Calculated properties

According to PET-MAD-S 1.6 (machine-learned potential), Mg2Hg3Se5 (space group I-4m2) has a c44 of 22.32 GPa, a Poisson's ratio (Voigt–Reuss–Hill average) of 0.355, a longitudinal wave velocity of the polycrystalline aggregate of 3.297 km/s, a transverse elastic wave velocity in the polycrystal of 1.564 km/s and a Debye characteristic temperature from elastic data of 171.8 K.